Simulation summary

Within DFT-r2SCAN, CoNiB [P4/mbm] is found to have a magnetic moment of 0.00 μB/formula unit.
Within rSCAN, ZrMnCoAl [F-43m] (remark: another spin order may be lower) is found to have a magnetic moment of 5.01 μB/formula unit.
Within DFT-r2SCAN, LaOs2Al2B [P4/mmm] is found to have a magnetic moment of 0.00 μB/formula unit.
NaMnP [P4/nmm] was studied in DFT-r2SCAN (remark: other calculations of this phase find no net moment), where its magnetic moment equals 1.97 μB/formula unit.
Within DFT-r2SCAN, NaRb2CsGe2Si2 [Pnma, no. 62] is found to have a magnetic moment of 0.00 μB/formula unit.
Within DFT-r2SCAN, ZnLiN [F-43m, no. 216] is found to have a magnetic moment of 0.00 μB/formula unit.
Ir4NdB4 [P42/n, no. 86] was studied in DFT-PBE (remark: 4f moments left out), where its magnetic moment equals 0.00 μB/formula unit.
Within r2SCAN+U, CrGa3O6 [Amm2, no. 38] is found to have a magnetic moment of 0.00 μB/formula unit.
Within DFT-r2SCAN, Ca2SrO3 [Immm, no. 71] is found to have a magnetic moment of 0.00 μB/formula unit.
Within DFT-r2SCAN, La2Ni5C3 [P4/mbm] is found to have a magnetic moment of 0.00 μB/formula unit.
Within r2SCAN+rVV10, gamma-MoC is found to have a magnetic moment of 0.00 μB/formula unit.
Within DFT-r2SCAN, C5A3 (Al6Ca5O14) is found to have a magnetic moment of 0.00 μB/formula unit.
NiLa3O4 [P3m1, no. 156] was studied in DFT-r2SCAN (remark: the magnetic order is undecided), where its magnetic moment equals 0.2 μB/formula unit.
MnGeP2 [I-42d, no. 122] was studied in DFT-r2SCAN, where its magnetic moment equals 0.00 μB/formula unit.
Lu3AsSeS [Imm2, no. 44] was studied in DFT-r2SCAN, where its magnetic moment equals 0.00 μB/formula unit.
Within DFT-PBE, OsV2P2 [Pnnm, no. 58] is found to have a magnetic moment of 0.00 μB/formula unit.